At the r2SCAN level, the yttrium vanadium zinc nitride Y2VZnN in P4/mmm, tetragonal shows an E_hull of 60 meV atom⁻¹, a cohesive energy (E_coh) of 4.71 eV/atom, a DOS at the Fermi level of 0.29 per eV per atom, a band-structure Sommerfeld coefficient γ_band of 3.40 mJ/(mol K²) and a density of 5.48 g/cm³.
At the r2SCAN level, Mg8NiAg2 intermetallic in C2/m, monoclinic shows an E_hull of 47 meV atom⁻¹, a cohesive energy (E_coh) of 2.27 eV/atom, a DOS at the Fermi level of 0.35 per eV per atom, a band-structure Sommerfeld coefficient γ_band of 9.1 mJ/(mol K²) and a density of 3.67 g/cm³.
According to r2SCAN, VAu5 intermetallic in Cmmm, orthorhombic has an E_hull of 39 meV atom⁻¹, a cohesive energy (E_coh) of 3.68 eV/atom, a DOS at the Fermi level of 0.36 per eV per atom, a band-structure Sommerfeld coefficient γ_band of 5.04 mJ/(mol K²), a density of 16.64 g/cm³ and a formation enthalpy with spin-orbit coupling of -0.061 eV/atom.
At the r2SCAN level, PtAuSn2 intermetallic in Pmmn, orthorhombic shows an E_hull of 62 meV atom⁻¹, a cohesive energy (E_coh) of 4.21 eV/atom, a DOS at the Fermi level of 0.36 per eV per atom, a band-structure Sommerfeld coefficient γ_band of 3.44 mJ/(mol K²), a density of 11.91 g/cm³ and a formation enthalpy with spin-orbit coupling of -0.289 eV/atom.
At the r2SCAN level, the calcium manganese copper germanide Ca2MnCu3Ge4 in P-4m2, tetragonal shows an E_hull of 39 meV atom⁻¹, a cohesive energy (E_coh) of 3.86 eV/atom, a DOS at the Fermi level of 0.33 per eV per atom, a band-structure Sommerfeld coefficient γ_band of 7.8 mJ/(mol K²) and a density of 5.81 g/cm³.
According to r2SCAN+rVV10, the cesium gold neptunium telluride Cs2Au2NpTe4 in C2/m, monoclinic has an E_hull of 27 meV atom⁻¹, a cohesive energy (E_coh) of 3.59 eV/atom, a DOS at the Fermi level of 0.29 per eV per atom, a band-structure Sommerfeld coefficient γ_band of 6.12 mJ/(mol K²) and a density of 7.08 g/cm³.
According to r2SCAN, the rhodium zinc boride Rh2Zn2B in P4/mbm, tetragonal has an E_hull of 41 meV atom⁻¹, a cohesive energy (E_coh) of 4.41 eV/atom, a DOS at the Fermi level of 0.25 per eV per atom, a band-structure Sommerfeld coefficient γ_band of 2.90 mJ/(mol K²) and a density of 8.91 g/cm³.
At the r2SCAN level, Ti2FeAl2 intermetallic in I41/amd, tetragonal shows an E_hull of 121 meV atom⁻¹, a cohesive energy (E_coh) of 4.52 eV/atom, a DOS at the Fermi level of 0.20 per eV per atom, a band-structure Sommerfeld coefficient γ_band of 2.35 mJ/(mol K²) and a density of 4.36 g/cm³.
At the r2SCAN level, the cobalt nickel arsenide Co2Ni3As2 in Ibam, orthorhombic shows an E_hull of 110 meV atom⁻¹, a cohesive energy (E_coh) of 4.27 eV/atom, a DOS at the Fermi level of 0.54 per eV per atom, a band-structure Sommerfeld coefficient γ_band of 8.96 mJ/(mol K²) and a density of 9.07 g/cm³.
At the r2SCAN+rVV10 level, BiGe2Te4 in Cmcm, orthorhombic shows an E_hull of 127 meV atom⁻¹, a cohesive energy (E_coh) of 2.98 eV/atom, a DOS at the Fermi level of 0.56 per eV per atom, a band-structure Sommerfeld coefficient γ_band of 9.31 mJ/(mol K²), a density of 7.09 g/cm³ and a formation enthalpy with spin-orbit coupling of -0.008 eV/atom.
At the r2SCAN level, Mg5CuGa2 intermetallic in P63/mmc, hexagonal shows an E_hull of 33 meV atom⁻¹, a cohesive energy (E_coh) of 2.40 eV/atom, a DOS at the Fermi level of 0.21 per eV per atom, a band-structure Sommerfeld coefficient γ_band of 3.84 mJ/(mol K²) and a density of 3.45 g/cm³.
According to r2SCAN, the scandium hafnium nitride Sc3Hf4N8 in C2/m, monoclinic has an E_hull of 79 meV atom⁻¹, a cohesive energy (E_coh) of 7.02 eV/atom, a DOS at the Fermi level of 0.11 per eV per atom, a band-structure Sommerfeld coefficient γ_band of 3.8 mJ/(mol K²), a density of 8.77 g/cm³ and a formation enthalpy with spin-orbit coupling of -1.958 eV/atom.